[r²SCAN+rVV10] half-Heusler BiLiMg in F-43m: volume of the conventional unit cell = 307.8 Å³, number of atoms in the cell = 12
[SevenNet-0 (machine-learned potential)] RbAuICl in R3m: unit cell volume (hexagonal axes) = 622.5 Å³, number of atoms in the cell = 12
[r2SCAN] Hf2N6U3Zr in C2/m: unit cell volume (24 atoms) = 316.1 Å³
[SevenNet-l3i5 (machine-learned potential)] AlMnSi in P4/nmm: cell volume V (6 atoms) = 84.23 Å³
[r2SCAN] As2Cu2SSeSi2 in Pm: unit cell volume = 158.6 Å³, number of formula units Z = 1
[PET-MAD-S 1.6 (machine-learned potential)] fluorite-type Ga2Pt: unit cell volume = 210.5 Å³, number of atoms in the cell = 12, volume per atom = 17.54 Å³
[OFR2] MgLa2Y in I-4m2: conventional cell volume = 250.5 Å³, number of atoms in the cell = 8
[PBEsol] cubic Br3CsPb: unit cell volume (5 atoms) = 203.6 Å³
[AM05] In3GaP2As2 in Amm2: unit cell volume = 408.2 Å³, number of atoms in the cell = 16
[SevenNet-0 (machine-learned potential)] Ag2BO4Sc in I-4: volume of the conventional unit cell (Z = 2) = 201.5 Å³, volume per atom = 12.59 Å³
[PBE] Th3Sb in Pm-3m: unit cell volume = 119.0 Å³, number of formula units Z = 1
[PBEsol] Hg4MgSe4Te in I-4m2: volume of the conventional unit cell (20 atoms) = 589.3 Å³, volume per atom = 29.47 Å³
[r2SCAN] Li3Ni2Sb5Sc2Zn3 in Imm2: volume of the conventional unit cell = 588.6 Å³, number of atoms in the cell = 30
[r2SCAN] O2Si in Ibam: volume of the unit cell (96 atoms) = 1318 Å³, volume per atom = 13.73 Å³
[rVV10] 1T-PtS2 in P-3m1: cell volume = 57.29 Å³, number of formula units Z = 1, volume per atom = 19.10 Å³
[r²SCANh] Hf4In3O20Ta3 in P-1: unit cell volume = 686.4 Å³, number of atoms in the cell = 60, volume per atom = 11.44 Å³